First-principles data

ScNb3O6 (space group No. 182)
functional: HSEsol
cell volume V: 230.2 Å³
number of formula units Z: 2
volume per atom: 11.51 Å³

CuCd2GaSe4 (space group No. 121)
functional: r2SCAN+rVV10
cell volume (Z = 2): 397.0 Å³

CdCoO2 (space group No. 47)
functional: SevenNet-l3i5 (machine-learned potential)
cell volume: 48.13 Å³
number of formula units Z: 1

HfZr2C3 (space group No. 156)
functional: DFT-HSE06
unit-cell volume (Z = 1): 97.13 Å³

ordered Sn0.5Si0.5O2 (space group No. 82)
functional: PET-MAD-S 1.6 (machine-learned potential)
unit cell volume (12 atoms): 217.3 Å³

Fr2Ni3Te4 (space group No. 69)
functional: PET-MAD-S 1.6 (machine-learned potential)
unit cell volume: 1217 Å³
number of formula units Z: 4
volume per atom: 33.80 Å³

SiGe (space group P63mc)
functional: DFT-r2SCAN
unit cell volume: 170.3 Å³
number of formula units Z: 4

CrFe11Si4 (space group R-3m)
functional: DFT-r2SCAN
volume of the conventional unit cell (hexagonal axes): 532.8 Å³
number of atoms in the cell: 48
volume per atom: 11.10 Å³

rubidium cadmium trifluoride (RbCdF3) (space group No. 221)
functional: DFT (LDA)
remark: doubtful
unit cell volume (5 atoms): 80.82 Å³

NiPtCu8 (space group P2/m)
functional: DFT-r2SCAN
unit cell volume: 118.1 Å³
number of atoms in the cell: 10

La6Al7 (space group No. 166)
functional: DFT-r2SCAN
unit-cell volume (hexagonal axes, 39 atoms): 983.6 Å³
volume per atom: 25.22 Å³

Sr2ZrVO6 (space group No. 2)
functional: r2SCAN+U
cell volume V (Z = 4): 507.6 Å³

In4Sn2SeS (space group No. 82)
functional: r2SCAN+rVV10
unit cell volume: 504.8 Å³
number of formula units Z: 2

SrCdH4F8 (space group No. 22)
functional: DFT-r2SCAN
volume of the unit cell (Z = 4): 630.4 Å³
volume per atom: 11.26 Å³

Mg3TeSe2 (space group No. 36)
functional: r2SCAN+D3(BJ)
unit cell volume: 671.9 Å³
number of atoms in the cell: 24
volume per atom: 28.00 Å³

K2U3O10 (space group No. 139)
functional: r2SCAN+U
volume of the conventional unit cell: 446.7 Å³
number of formula units Z: 2